- AsGa$_{3}$InSb$_{3}$ (Pmm2), neutral gallium vacancy (site 2 of 3), 32-atom host supercell: DFT-r2SCAN mean outward shift of the defect site's first shell of neighbours -0.318 Å, largest shift of a host atom 0.361 Å
- TaMoCuAl8 (Cm), neutral Cu-on-Al antisite (next to 7 Al, 3 Cu and 2 Mo), 33-atom cell: DFT-r2SCAN mean outward shift of the defect site's first shell of neighbours -0.040 Å, largest shift of a host atom 0.225 Å